{"formula": "Co₂Fe₂B", "sg": "Cmcm, No. 63", "xc": "r²SCAN", "magnetic moment [μB/formula unit]": 8.86}
{"formula": "Sn3As4", "sg": "P-43m", "xc": "r²SCAN", "magnetic moment [μB/formula unit]": 0.00}
{"formula": "BaCrCl4", "sg": "I41/a", "xc": "GGA-PBE", "magnetic moment [μB/formula unit]": 0.00}
{"formula": "InO", "sg": "I4/mmm, No. 139", "xc": "r2SCANh", "magnetic moment [μB/formula unit]": 0.00}
{"formula": "BeLi₂F₄", "sg": "I4̄2d, No. 122", "xc": "r²SCAN", "magnetic moment [μB/formula unit]": 0.00}
{"formula": "Sn₈Ga₁₁Mg₈As₂₇", "sg": "I4̄, No. 82", "xc": "r²SCAN", "magnetic moment [μB/formula unit]": 0.00}
{"formula": "AlReSi", "sg": "P4/nmm, No. 129", "xc": "r²SCAN", "magnetic moment [μB/formula unit]": 0.00}
{"formula": "BiCeTe", "sg": "P4/nmm, No. 129", "xc": "r2SCAN+SOC", "remark": "doubtful: the cells may be in different spin or electronic states, so their differences needn't come from the stated change; another spin order may be lower", "magnetic moment [μB/formula unit]": 0.8}
{"formula": "BiCdMn", "sg": "P4/nmm, No. 129", "xc": "r²SCAN", "magnetic moment [μB/formula unit]": 0.00}
{"formula": "InBiLu₂S₆", "sg": "C2/m, No. 12", "xc": "r2SCAN+rVV10", "magnetic moment [μB/formula unit]": 0.00}
{"formula": "WTa₂", "sg": "I4/mmm, No. 139", "xc": "r2SCAN+rVV10", "magnetic moment [μB/formula unit]": 0.00}
{"formula": "BiSrK", "sg": "P4/nmm, No. 129", "xc": "r²SCAN", "magnetic moment [μB/formula unit]": 0.00}
{"formula": "KCuCl3", "sg": "P42/mbc", "xc": "r2SCAN+U", "magnetic moment [μB/formula unit]": 0.00}
{"formula": "LaCoBC", "sg": "P4/nmm", "xc": "TM", "remark": "another spin order may be lower", "magnetic moment [μB/formula unit]": 0.56}
{"formula": "CrTi₅", "sg": "P6̄2m, No. 189", "xc": "DFT-LDA", "remark": "another spin order may be lower", "magnetic moment [μB/formula unit]": 1.94}
{"formula": "TbAgPo2", "sg": "P212121", "xc": "r²SCAN", "remark": "4f moments left out", "magnetic moment [μB/formula unit]": 0.00}